When CuSiO$_{3}$ in No. 51 is calculated with r2SCAN+U, the unit cell volume (Z = 2) is 115.6 Å³ and the volume per atom is 11.56 Å³.